Calculated properties

When Y2PtAl6 intermetallic [P-3m1, No. 164] is calculated with r²SCAN, the Pt–Al nearest-neighbor distance is 2.56 Å and the Y–Al nearest-neighbor distance is 3.10 Å.
We ran r²SCAN on Tb3Ni4P4 [Immm] and found that its rigidity modulus is 91 GPa and its modulus of elasticity in tension is 225 GPa.
When the a-Y0.9Ti0.1O0.94N0.4/WSe2 monolayer interface is calculated with r2SCAN with hybrid band edges (remark: a learned potential made the glass; this method failed its lab check), the conduction band offset (barrier for electrons) is 2.295 eV and the valence band offset (barrier for holes) is -0.026 eV.
When HfIrPdGa [I-4m2] is calculated with r²SCAN, the ρλ product along the least favorable axis is 80.7 ×10⁻¹⁶ Ω m².
When Br2 Ca2 Cu2 O4 Yb1 [I4/mmm, No. 139] is calculated with r2SCAN+U+rVV10, the per-atom electron population of the occupied Yb(5d) states is 1.1, the ytterbium 5d band centre (filled states only, Fermi level at zero) is -4.91 eV, the per-atom electron population of the occupied Yb(4f) states is 13.5, the ytterbium 4f band centre (filled states only, Fermi level at zero) is -1.49 eV, the per-atom electron population of the occupied Cu(3d) states is 9.4 and the copper 3d band centre (filled states only, Fermi level at zero) is -3.94 eV.
We ran r2SCAN+rVV10 on the 121Sb nuclear gamma resonance (NGR) spectrum of ZnSnSb2 (zinc tin antimonide) [P-4m2, No. 115] and found that its Sb Mössbauer shift δ (w.r.t. InSb) is 0.06 mm/s, its e²qQ for Sb is 11.92 mm/s, its electric field gradient Vzz at Sb is -27.2 ×10²¹ V/m² and its quadrupole asymmetry parameter for antimony is 0.56.
We ran r²SCAN on La3MgC [Pm-3m] and found that its Fermi-level DOS projected onto La 5d orbitals (per eV per La atom) is 1.54, its Fermi-level DOS projected onto La 4f orbitals (per eV per La atom) is 0.13 and its Fermi-level DOS projected onto C 2p orbitals (per eV per C atom) is 0.59.
We ran r2SCAN+U+rVV10 on Rb3MnCl5 [I4/mcm] and found that its rubidium phonon band centre is 71 cm^-1, its manganese phonon band centre is 177 cm^-1 and its chlorine phonon band centre is 133 cm^-1.
When AgMn2GaSe4 [I-42m] is calculated with GGA-PBEsol (remark: not the ground state; without LO-TO splitting), the highest Γ-point phonon frequency is 237 cm^-1.
When Zr2CrB6 (zirconium chromium boride) [P6/mmm, No. 191] is calculated with r²SCAN, the electric field gradient Vzz at Zr is 3.89 ×10²¹ V/m², the quadrupole asymmetry parameter for zirconium is 0.00, the Zr quadrupolar coupling constant CQ (absolute value) is 16.5 MHz, the highest Zr NQR frequency is 4.96 MHz, the electric field gradient Vzz at Cr is 2.76 ×10²¹ V/m² and the quadrupole asymmetry parameter for chromium is 0.00.
We ran r²SCAN on Y2NiRh4P3 [P-4m2] and found that its per-atom electron population of the occupied Y(4d) states is 2.1, its yttrium 4d band centre (filled states only, Fermi level at zero) is -3.04 eV, its per-atom electron population of the occupied Ni(3d) states is 8.8, its nickel 3d band centre (filled states only, Fermi level at zero) is -1.97 eV, its per-atom electron population of the occupied Rh(4d) states is 8.2 and its rhodium 4d band centre (filled states only, Fermi level at zero) is -3.50 eV.
We ran r²SCAN on a complex of a missing O atom and Hf-site Ca in monoclinic HfO2 [P21/c, No. 14] (remark: at or just beyond a band edge in HSE06) and found that its (3−/2−) CTL above the VBM is 4.87 eV.